When Ge2 S3 Sn4 Te3 in P2/m is calculated with r2SCAN, the cell parameter a is 7.388 angstrom, the b-axis length is 4.198 angstrom, the c is 10.58 angstrom, the density is 5.562 g/cm³, the mean nearest-neighbour distance is 2.824 angstrom and the ∠(a, c) of the conventional cell is 90.78 deg.
When Ge1 Hf3 O1 in Cmcm is calculated with r2SCAN, the cell parameter a is 3.467 angstrom, the b-axis length is 10.97 angstrom, the c is 8.412 angstrom, the density is 12.96 g/cm³, the mean nearest-neighbour distance is 2.356 angstrom and the distance from germanium to the closest atom in its first coordination shell is 2.693 angstrom.
We ran r2SCAN on chromatite (CaCrO4) and found that its cell parameter a is 7.260 angstrom, its c is 6.279 angstrom, its density is 3.132 g/cm³ and its mean nearest-neighbour distance is 1.776 angstrom. In the lab, it shows a = 7.26, c = 6.26 Å (chromatite, zircon type) and a density of 3.12 g/cm³.
When a Mg-for-Be substitution (next to 4 Te) in ordered BeHgS0.5Te1.5 in Pmm2 (1 in 8) is calculated with r2SCAN, the cell parameter a is 4.153 angstrom, the b-axis length is 4.237 angstrom, the c is 12.23 angstrom, the average bond length at the dopant site (4 nearest neighbors) is 2.730 angstrom and the atomic volume change ΔΩ/Ω_0 is 2.675 %.
We ran r2SCAN on La3 N2 Sn1 in I4/mmm and found that its cell parameter a is 4.891 angstrom, its c is 12.35 angstrom, its density is 6.333 g/cm³ and its mean nearest-neighbour distance is 2.628 angstrom.
We ran HSE06+D3 on Kr in Im-3m (at 3 GPa) and found that its cell parameter a is 4.150 angstrom, its density is 3.893 g/cm³, its mean nearest-neighbour distance is 3.594 angstrom, its distance from krypton to the closest atom in its first coordination shell is 3.594 angstrom, its largest Kr–ligand distance in the first coordination shell is 3.594 angstrom and its volume change is -35.65 %. In the lab, Kr (fcc, Fm-3m) at ambient pressure shows a density of 3.09 g/cm³.
We ran r2SCAN on Ge2 Si1 in I41/amd and found that its cell parameter a is 3.952 angstrom and its c is 16.73 angstrom.
When HfTaSnTe6 in P3m1 (+3% uniaxial strain along [1-100]) is calculated with r2SCAN+D3(BJ), the cell parameter a is 4.011 angstrom, the c is 20.17 angstrom, the density is 7.492 g/cm³, the mean nearest-neighbour distance is 2.872 angstrom, the distance from tellurium to the closest atom in its first coordination shell is 2.835 angstrom and the largest Te–ligand distance in the first coordination shell is 2.928 angstrom.
When Ag1 Au2 Mg4 Rh1 in R-3m is calculated with r2SCAN, the cell parameter a is 4.546 angstrom and the c is 22.46 angstrom.
We ran HSE06 on Ba1 F6 Sn1 in Fm-3m and found that its cell parameter a is 9.119 angstrom, its density is 3.241 g/cm³, its mean nearest-neighbour distance is 2.051 angstrom and its shortest interatomic distance is 1.975 angstrom.
When Ba2 Mn1 O2 S1 Se1 Zn1 in P3m1 (no spin) is calculated with r2SCAN, the cell parameter a is 4.033 angstrom, the c is 24.06 angstrom, the density is 5.272 g/cm³ and the mean nearest-neighbour distance is 2.163 angstrom.
When As3 Bi1 In4 in P-43m is calculated with r2SCAN, the cell parameter a is 6.272 angstrom, the density is 6.010 g/cm³ and the mean nearest-neighbour distance is 2.698 angstrom.
We ran r2SCAN on MgZr2Mo in P4/mmm and found that its cell parameter a is 3.438 angstrom, its c is 6.983 angstrom, its density is 6.090 g/cm³, its mean nearest-neighbour distance is 2.934 angstrom and its shortest interatomic distance is 2.869 angstrom.
We ran r2SCAN on Bi substituting for Al (site 4 of 7) in MoAl4 in Cm (1 in 24) and found that its cell parameter a is 5.265 angstrom, its b-axis length is 17.91 angstrom, its c is 5.259 angstrom, its average bond length at the dopant site (10 nearest neighbors) is 2.938 angstrom and its atomic volume change ΔΩ/Ω_0 is 2.771 %.
We ran r2SCAN on Pd2 Ru3 Ta3 in Pmmm (-2.25% biaxial strain in the (100) plane) and found that its cell parameter a is 3.954 angstrom, its b-axis length is 3.863 angstrom, its c is 7.864 angstrom, its density is 14.64 g/cm³, its mean nearest-neighbour distance is 2.692 angstrom and its distance from tantalum to the closest atom in its first coordination shell is 2.632 angstrom.
We ran HSE06 on Mg2CdHgTe4 in I-4 (-1.5% biaxial strain in the (001) plane) and found that its cell parameter a is 6.403 angstrom, its c is 13.31 angstrom, its density is 5.307 g/cm³, its mean nearest-neighbour distance is 2.797 angstrom, its distance from magnesium to the closest atom in its first coordination shell is 2.783 angstrom and its largest Mg–ligand distance in the first coordination shell is 2.784 angstrom.